DFT results

* Ni8PSc2 (space group Amm2, No. 38): DFT-r2SCAN Sc 3d PDOS at EF (states/eV/Sc atom) 0.37, Ni 3d PDOS at EF (states/eV/Ni atom) 0.70, P 3p PDOS at EF (states/eV/P atom) 0.32